First-principles data

CaCuFeGe2 (I-4m2) by r2SCAN (remark: not the ground state; doubtful) -> cell volume (Z = 2) 174.4 Å³
Re4CrSi3 (I4/mcm) by PBEsol -> cell volume (Z = 4) 417.0 Å³
SrMgGa4 (P6/mmm) by HSE06 -> cell volume 128.8 Å³, number of formula units Z 1, volume per atom 21.47 Å³
Rh4AlSi3 (R3) by r2SCAN -> cell volume (hexagonal axes) 313.9 Å³, number of atoms in the cell 24
Cs2SnBrI3 (I4mm) by PET-OMat-S (machine-learned potential) -> cell volume (14 atoms) 747.3 Å³
FeCo3 (P6_3/mmc) by r2SCAN -> cell volume (8 atoms) 88.24 Å³, volume per atom 11.03 Å³
In2GaAlSb4 (Amm2) by r2SCAN -> cell volume (16 atoms) 513.2 Å³, volume per atom 32.08 Å³
AlIn2GaAs4 (P-42m) by LDA -> cell volume 198.4 Å³, number of formula units Z 1
CuInSn2O6 (Amm2) by LDA -> cell volume (20 atoms) 261.3 Å³
LaNi5Si3 (Cmcm) by r2SCAN -> cell volume 501.8 Å³, number of formula units Z 4
LaAuO (P4/nmm) by PBEsol -> cell volume (6 atoms) 119.1 Å³
AgAuF8 (C2/m) by PBE -> cell volume 345.8 Å³, number of formula units Z 2